Computed values

MACE-MPA-0 (machine-learned potential) predicts that SrSnO₂ in Pmmn has a unit cell volume of 175.8 Å³, a number of formula units Z of 2 and a volume per atom of 21.97 Å³.